Computed values

formula	symmetry	method	result
monoclinic GaO8Sc3Zn2	Cm	SevenNet-l3i5 (machine-learned potential)	unit cell volume 339.4 Å³; number of formula units Z 2; volume per atom 12.12 Å³
orthorhombic B6Ba3Rh8	Fmmm	r²SCAN	conventional cell volume 998.2 Å³; number of formula units Z 4
tetragonal ordered Ta0.5Nb0.5Au4Ag	P4/mmm	PET-OMat-S (machine-learned potential)	volume of the unit cell (12 atoms) 214.1 Å³
hexagonal Cu4PdSr	P-6m2	PET-OMat-S (machine-learned potential)	cell volume (Z = 1) 99.92 Å³
hexagonal BeBiHSr	P6_3mc	r²SCAN	unit cell volume 166.4 Å³; number of formula units Z 2
trigonal Al2As3In2P	P3m1	PBEsol	unit-cell volume 197.7 Å³; number of formula units Z 1; volume per atom 24.71 Å³
monoclinic Hf5N5Ti	C2/m	PET-OMAD-S (machine-learned potential)	volume of the unit cell (22 atoms) 264.3 Å³; volume per atom 12.01 Å³
GaN	P63/mmc	PBE	conventional cell volume 39.87 Å³; number of atoms in the cell 4; volume per atom 9.967 Å³